First-principles data

| formula | space group | system | method | remark | theoretical direct gap Eg,dir [eV] | measured |
|---|---|---|---|---|---|---|
| tetragonal ScIn4N5 | #87 | (100) surface, film thickness 14.6 Å | SCAN+rVV10 | - | 0.831 | - |
| monoclinic K2CaSn2S4 | #12 | (100) surface, film thickness 6.5 Å | r2SCAN meta-GGA | - | 2.075 | - |
| CdPbGeO4 | Pmc21 | -0.8% biaxial strain in the (100) plane | HSE06 hybrid DFT | doubtful | 0.345 | - |
| Hf2PtS6 | R-3 | - | HSE06+D3(BJ) | - | 2.384 | - |
| Sn5Si3 | Cm | - | revPBE0 | - | 1.049 | - |
| orthorhombic C18Br6 | #43 | P = 3 GPa | HSE06+D3(BJ) | - | 1.985 | - |
| rhombohedral zinc cyanamide | #166 | biaxial ε∥ = -1.6%, (11-20) plane | B3LYP | - | 5.126 | - |
| trigonal HgZn3S4 | #156 | biaxial ε∥ = -1%, (0001) plane | GW (G₀W₀@r2SCAN) | - | 1.885 | - |
| tetragonal Hg2MgSTe2 | #119 | - | optPBE-vdW | doubtful: the gap is so narrow that the bands may be crossed or inverted | 0.112 | - |
| monoclinic BaGaH5 | #4 | - | GW (G₀W₀@r2SCAN) | - | 5.413 | - |
| trigonal Ge2Bi2Te5 | - | biaxial ε∥ = -2.4%, (0001) plane | PBE0@PBE | - | 1.587 | - |
| 3R-WS2 | R3m | at 1 GPa | GFN1-xTB (tight binding) | doubtful: it relaxed to a cell whose proportions differ from the given one's by over 8% | 2.114 | WS2 (3R, R3m) at ambient pressure: smallest direct gap 2.06 eV (77 K, A exciton transition energy, exciton binding not added) |